Calculated properties

Formula & Space group & Functional & Result \\
\hline
C2H3AuClN & P21/m & SevenNet-l3i5+D3(BJ) (machine-learned potential) & cell volume (Z = 2) 216.1 Å³ \\
Mo$_{3}$Te$_{6}$Br & P$\bar{6}$2m, No. 189 & r2SCAN+rVV10 & unit cell volume 293.7 Å³; number of formula units Z 1; volume per atom 29.37 Å³ \\
double perovskite SFRO & I4/m, No. 87 & r²SCAN & volume of the conventional unit cell (20 atoms) 244.2 Å³ \\
ordered Mg$_{0.75}$Zn$_{0.25}$Se & P$\bar{4}$3m, No. 215 & GGA-PBEsol & unit cell volume 201.2 Å³; number of atoms in the cell 8 \\
AgVO$_{2}$(SeO$_{3}$) & Pbcm, No. 57 & r2SCAN+U & unit cell volume 436.8 Å³; number of atoms in the cell 32 \\
chalcopyrite zinc germanium phosphide & - & r2SCAN, at 300 K with vibrations & unit cell volume (Z = 4) 320.8 Å³ \\
Ti$_{6}$CrMn$_{2}$Ir$_{3}$ & Cmmm, No. 65 & r²SCAN & unit cell volume 336.0 Å³; number of atoms in the cell 24 \\
Au$_{3}$VSe$_{4}$ & P$\bar{4}$3m, No. 215 & WC & unit-cell volume (Z = 1) 214.3 Å³ \\
SrNiPbSn$_{3}$ & Cmcm, No. 63 & GGA-PBE & unit-cell volume 623.8 Å³; number of formula units Z 4 \\
Hf$_{2}$Co$_{2}$Ir$_{2}$InGa & P$\bar{4}$m2, No. 115 & r²SCAN & unit cell volume 124.5 Å³; number of formula units Z 1 \\
ordered Mg$_{0.5}$Zn$_{0.5}$O & R$\bar{3}$m, No. 166 & DFT-LDA & unit cell volume (hexagonal axes) 221.0 Å³; number of atoms in the cell 24; volume per atom 9.208 Å³ \\
CaNi$_{4}$Cu$_{8}$ & I4/mmm, No. 139 & r²SCAN & volume of the unit cell (Z = 2) 325.0 Å³ \\
Ag$_{5}$H$_{4}$F & R$\bar{3}$m, No. 166 & r²SCAN & volume of the conventional unit cell (hexagonal axes, 30 atoms) 334.8 Å³; volume per atom 11.16 Å³ \\
MgHg$_{2}$Zn$_{2}$Te$_{5}$ & R3m, No. 160 & GGA-PBEsol & unit cell volume (hexagonal axes) 1899 Å³; number of formula units Z 6; volume per atom 31.65 Å³ \\
Y$_{2}$Sc$_{2}$InN$_{5}$ & R3m, No. 160 & GGA-PBE & volume of the conventional unit cell (hexagonal axes) 393.0 Å³; number of formula units Z 3 \\
Sn$_{3}$ZnO$_{4}$ & Pmm2, No. 25 & PBE+D3 & cell volume V 143.3 Å³; number of formula units Z 1 \\